* Hf2RhAu3 (space group P4mm), -0.5% uniaxial strain along [110]: TM density of states within about 0.2 eV of the Fermi energy 0.474 states/eV per atom, elastic strain energy 0.433 meV atom⁻¹, uniaxial stress σ (positive in tension) -1.429 GPa
* Al2NiAg3La2 (space group P3m1): DFT (LDA) density of states within about 0.2 eV of the Fermi energy 0.782 states/eV per atom
* CaCo2SiGe (space group I4mm): DFT-PBEsol density of states within about 0.2 eV of the Fermi energy 0.431 states/eV per atom, Voigt–Reuss–Hill shear modulus 77.16 GPa, VRH-averaged elastic modulus E 189.5 GPa, C11 219.1 GPa, C12 78.28 GPa, C13 70.92 GPa
* FeAg8 (space group I4/mmm): PBEsol+SOC (remark: not the ground state) density of states within about 0.2 eV of the Fermi energy 0.706 states/eV per atom, largest single-site spin moment (m_max) 2.972 Bohr magnetons, magnitude of the largest atomic orbital magnetic moment 0.137 Bohr magnetons
* RhRuTiGe (space group F-43m): PBEsol+SOC density of states within about 0.2 eV of the Fermi energy 1.235 states/eV per atom
* Sn2Ag2Ba (space group I4/mmm), -0.75% biaxial strain parallel to (100): DFT-PBEsol density of states within about 0.2 eV of the Fermi energy 0.364 states/eV per atom, elastic strain energy 1.114 meV atom⁻¹, direction-averaged in-plane stress σip (positive for tension) -0.921 GPa
* Ga4CoSc5(110) surface (space group P4/mmm), film thickness 9.1 Å: DFT (r2SCAN) density of states within about 0.2 eV of the Fermi energy 0.526 states/eV per atom, spin polarisation in the vicinity of the Fermi level -3.44 %, largest single-site spin moment (m_max) 1.524 Bohr magnetons
* Zr2InC MAX phase (space group P63/mmc): optB86b-vdW density of states within about 0.2 eV of the Fermi energy 0.291 states/eV per atom